Calculations on Sc3Hf3Hg2PbB8N [P31m] with r2SCAN yield a volume of the conventional unit cell of 722.5 Å³ and a number of atoms in the cell of 54.